Simulation summary

According to r2SCAN meta-GGA, ZnZr8 in I4/mmm has a Zr 4d orbital occupancy per atom of 3.2, an occupied Zr 4d band center relative to the Fermi level of -1.32 eV, a Zn 3d orbital occupancy per atom of 9.9 and an occupied Zn 3d band center relative to the Fermi level of -6.75 eV. At the r2SCAN meta-GGA level, CaLaO4Sr2 in P2/m shows a La 5d orbital occupancy per atom of 1.7, an occupied La 5d band center relative to the Fermi level of -4.18 eV, a La 4f orbital occupancy per atom of 0.2, an occupied La 4f band center relative to the Fermi level of -4.75 eV, an O 2p orbital occupancy per atom of 5.2 and an occupied O 2p band center relative to the Fermi level of -5.22 eV.